First-principles data

PBEsol run on La2Cr4SiGe3C2 (#107) finished: volume of the unit cell = 350.9 Å³, number of formula units Z = 2, volume per atom = 14.62 Å³
PET-OMAD-S+D3(BJ) (machine-learned potential) run on CdHg5Se6 (P31m) finished: conventional cell volume = 333.1 Å³, number of atoms in the cell = 12
PBE run on Fe3Sn (Fm-3m) finished: volume of the unit cell (Z = 4) = 217.6 Å³, volume per atom = 13.60 Å³
PET-OMAD-S+D3(BJ) (machine-learned potential) run on Br2ICl (#12) finished: conventional cell volume = 467.8 Å³, number of formula units Z = 4